{"compound": "Ba5Au2Sn", "space_group": "I4/mcm", "method": "r²SCAN", "bulk modulus [GPa]": 24}
{"compound": "SrSnTe2", "space_group": "P4/mmm", "method": "r2SCAN+rVV10 shifted to the HSE06 gap", "theoretical onset above band gap [eV]": 0.13, "onset of direct absorption at 10 per μm [eV]": 1.28, "direct absorption at 589 nm [per μm]": 88, "efficiency of an ideal solar cell 0.5 μm thick by direct absorption [%]": 21.9}
{"compound": "Pd3Zn3Al", "space_group": "R-3m", "method": "r²SCAN", "absorption of a small sphere in water (400 to 700 nm) [μm²/μm³]": 35, "absorption of a small sphere in water (700 to 1350 nm) [μm²/μm³]": 2.6}
{"compound": "tetragonal RbAgO (110)/tetragonal YPO4 (100) interface", "method": "r2SCAN+rVV10", "work of separation [J/m²]": 0.527, "shortest distance across [Å]": 2.66, "interface dipole [eV]": -2.49}
{"compound": "CoRu2B (001)", "space_group": "Pnma", "method": "r²SCAN", "work function [eV]": 4.91}
{"compound": "CeMg2P2", "space_group": "P-3m1", "method": "r²SCAN", "wavelength (dip in reflectance) [nm]": 610, "reflectance (dip in reflectance) [%]": 18}
{"compound": "ordered Rb0.5Li0.5BH4", "space_group": "Cmc21", "method": "r²SCAN", "formation energy [eV/atom]": -0.41}
{"compound": "KNa2BO3", "space_group": "Pmmn", "system": "point defect H_i", "method": "r2SCAN with HSE06 band edges", "transition level above valence band (+1/-1) [eV]": 3.01, "transition level below conduction band (+1/-1) [eV]": 1.67}
{"compound": "α-Mg2V2O7", "space_group": "P21/c", "system": "point defect Mg_i", "method": "r2SCAN with HSE06 band edges", "remark": "further charges may be stable", "zero phonon line (hole capture at charge +1) [eV]": 2.70, "relaxation energy (hole capture at charge +1) [eV]": 1.02, "mean phonon energy (hole capture at charge +1) [meV]": 79, "lower bound on the Huang Rhys factor (hole capture at charge +1)": 12.9, "classical barrier to nonradiative capture (hole capture at charge +1) [eV]": 0.69, "emission peak if radiative (hole capture at charge +1) [eV]": 1.68}
{"compound": "GaAlS3", "space_group": "Cc", "method": "r²SCAN", "gap slope with pressure [meV/GPa]": 69.6, "theoretical gap slope with log volume [eV]": -2.46, "theoretical least direct gap slope with log volume [eV]": -2.33, "hydrostatic bulk modulus [GPa]": 35.3}
{"compound": "IrNi5", "space_group": "P-62m", "system": "(0001) in-plane biaxial strain of -1.5%", "method": "HSE06", "density of states within about 0.2 eV of the Fermi level [states/eV per atom]": 0.319, "spin polarisation near the Fermi level [%]": -32.90, "largest spin moment on one atom [μB]": 0.975}
{"compound": "ScIr2Ga4", "space_group": "R-3m", "method": "vdW-DF3-opt2", "formation energy [eV/atom]": -0.61}
{"compound": "LiYbPb", "space_group": "P-6m2", "system": "(11-20) surface, 4.8 Å film", "method": "SOGGA", "remark": "doubtful: it includes the strain energy of another functional's geometry", "surface energy [J/m2]": 0.77}
{"compound": "C7H3F3O2", "space_group": "P21/c", "method": "r2SCAN+rVV10 shifted to the HSE06 gap", "onset of direct absorption at 1 per μm [eV]": 4.52, "theoretical onset above band gap [eV]": 0.05, "onset of direct absorption at 10 per μm [eV]": 4.58, "direct absorption at 589 nm [per μm]": 0.00, "efficiency of an ideal solar cell 0.5 μm thick by direct absorption [%]": 0.0}
{"compound": "Cs2CdGeO4", "space_group": "Pca21", "method": "r2SCAN+rVV10", "theoretical band gap [eV]": 3.13}
{"compound": "Zr2NiIr", "space_group": "Amm2", "method": "r²SCAN", "plasma frequency [eV]": 4.17, "rms Fermi velocity [×10⁵ m/s]": 3.89, "resistivity times mean free path [×10⁻¹⁶ Ω m²]": 12.0, "lowest plasma frequency [eV]": 3.54, "highest plasma frequency [eV]": 4.60, "resistivity times mean free path along best axis [×10⁻¹⁶ Ω m²]": 10.1}
{"compound": "SrBeSi", "space_group": "P63/mmc", "method": "r²SCAN", "net magnetic moment [μB/atom]": 0.00}
{"compound": "Rb4PbGe3Br12", "space_group": "Im-3m", "method": "r2SCAN+rVV10", "field gradient's asymmetry (Ge)": 0.00, "quadrupole coupling size (Ge) [MHz]": 9.33, "highest NQR line (Ge) [MHz]": 1.55}
{"compound": "orthorhombic perovskite-structured LaScO3 (001) covered by RuAl (110)", "method": "r2SCAN+rVV10", "spacing [Å]": 2.19}
{"compound": "K3Ca2UTe6", "space_group": "C2/m", "method": "r2SCAN+rVV10", "field gradient Vzz (Ca) [×10²¹ V/m²]": 0.27, "field gradient's asymmetry (Ca)": 0.28, "quadrupole coupling size (Ca) [MHz]": 0.264, "highest NQR line (Ca) [MHz]": 0.056}
{"compound": "NaH2N", "space_group": "Pmmn", "method": "r²SCAN", "static dielectric constant": 18.6}
{"compound": "Al4NP3", "space_group": "Cm", "method": "vdW-DF-cx", "remark": "doubtful: it includes the strain energy of another functional's geometry", "formation energy [eV/atom]": -0.70}
{"compound": "WPd2Pt", "space_group": "P4mm", "method": "r²SCAN", "states at the Fermi level per eV per atom of its element (W 5d)": 0.95, "states at the Fermi level per eV per atom of its element (Pd 4d)": 0.58, "states at the Fermi level per eV per atom of its element (Pt 5d)": 0.63}
{"compound": "Ta3Ru2", "space_group": "R-3m", "method": "r²SCAN", "formation energy [eV/atom]": 0.14}
{"compound": "LiYbYWO6", "space_group": "P21", "system": "(10-1) surface", "method": "r²SCAN", "surface ionization energy [eV]": 2.61}
{"compound": "Cr(110) on Nb2O5(110) (B-type pentoxide structure)", "method": "r2SCAN+rVV10", "spacing [Å]": 1.03}
{"compound": "quartz-type AlAsO4", "method": "GW (G₀W₀@r2SCAN)", "theoretical least direct gap [eV]": 8.08, "quasiparticle weight at valence top": 0.80, "quasiparticle weight at conduction bottom": 0.86, "theoretical band gap with spin-orbit coupling [eV]": 8.01, "theoretical least direct gap with spin-orbit coupling [eV]": 8.08}
{"compound": "Cs2Li2SiO4", "space_group": "P-1", "system": "T = 300 K", "method": "r²SCAN", "frequency below which heat is carried (50%) [cm-1]": 36, "frequency below which heat is carried (90%) [cm-1]": 203}
{"compound": "Mg3IrNi2In3", "space_group": "P-62m", "method": "MACE-MPA-0 (machine-learned potential)", "bulk modulus [GPa]": 76}
{"compound": "Ag3Cu2 (10-11)", "space_group": "R-3m", "system": "12.0 Å slab", "method": "LDA", "remark": "doubtful: it includes the strain energy of another functional's geometry", "surface energy [J/m2]": 1.46}
{"compound": "VRu3Ga2", "space_group": "P4/mmm", "method": "r²SCAN", "unscreened plasma energy of free electrons [eV]": 4.38, "least unscreened plasma energy over polarisations [eV]": 3.52, "lowest plasmon [eV]": 20.19, "sunlight absorbed by an opaque piece [%]": 43, "daylight through a 10 nm film [%]": 12, "width of hyperbolic range [eV]": 0.00}
{"compound": "double perovskite NaCa2IO6 (010)", "system": "top layer O, then O, from the bulk band edges", "method": "HSE06", "surface ionization energy [eV]": 7.90}